DFT results

r2SCAN+rVV10 gives KInSn2S6 (P1) a density of 3.55 g cm⁻³ and an E_coh of 3.63 eV/atom. In experiments on KInSn2S6 (trigonal), the density is 3.498 g/cm³ (calculated from X-ray cell).

DFT (PBE) predicts that Y3Os2Ge3 (No. 63) has a density of 8.86 g cm⁻³, a formation energy with respect to competing phases of 28 meV atom⁻¹, an E_coh of 5.72 eV/atom and a DOS at the Fermi level of 0.39 per eV per atom.

r2SCAN+U gives ZnNiF4 (Cmmm) a density of 4.88 g cm⁻³ and a formation energy with respect to competing phases of 2 meV atom⁻¹.

r2SCAN+rVV10 predicts that MgSn2F6 (No. 156) has a density of 4.73 g cm⁻³, a formation energy with respect to competing phases of 31 meV atom⁻¹ and an E_coh of 4.45 eV/atom.